r2SCAN+rVV10 with HSE06 band edges gives the orthorhombic Sc2Te3(001)/cubic Ge(110) heterojunction a valence band offset ΔEv (positive if lower in the substrate) of -0.110 eV and a conduction band offset ΔEc (positive if lower in the substrate) of -0.452 eV.
r²SCAN predicts that Ca7NbSi2N9 in P21/m has a main component Vzz of the EFG tensor at Nb of 14.0 ×10²¹ V/m², an EFG asymmetry parameter η at the Nb site of 0.16, a magnitude of the Nb quadrupole coupling constant of 108 MHz and a highest nuclear quadrupole resonance frequency of niobium of 18.0 MHz.